{"formula": "SnGe7Si4", "sg": "P1, no. 1", "xc": "HSE06", "volume of the conventional unit cell (Z = 1) [Å³]": 273.1, "volume per atom [Å³]": 22.76}
{"formula": "Nb2Se5", "sg": "C2/m, no. 12", "xc": "vdW-DF3-opt2", "volume of the conventional unit cell [Å³]": 465.6, "number of atoms in the cell": 14}
{"formula": "AgCd6Sn", "sg": "P4/mmm, no. 123", "xc": "GAM", "volume of the conventional unit cell [Å³]": 187.3, "number of formula units Z": 1}
{"formula": "SbGaO3", "sg": "Cm, no. 8", "xc": "OFR2", "volume of the conventional unit cell (Z = 2) [Å³]": 129.2}